DFT (r2SCAN) predicts that cubic ThAl3 (#221) has a net magnetization of 0.00 μ_B/atom. rev-vdW-DF2 gives Ti4Ni2O (Fd-3m) a net magnetization of 0.06 μ_B/atom. r2SCAN+rVV10 gives cubic Tl4Bi3Sb (#215) a net magnetization of 0.00 μ_B/atom. HSE06+D3 gives orthorhombic Zn2BeO3 (#36) a net magnetization of 0.00 μ_B/atom. DFT (r2SCAN) predicts that tetragonal Hf5Fe4Rh (#123) has a net magnetization of 0.00 μ_B/atom. DFT (r2SCAN) gives cubic aluminum nitride (#223) a net magnetization of 0.00 μ_B/atom. DFT (r2SCAN) gives monoclinic KF2 (#5) a net magnetization of 0.00 μ_B/atom. DFT (r2SCAN) predicts that tetragonal MgCo4Al8 (#139) has a net magnetization of 0.12 μ_B/atom.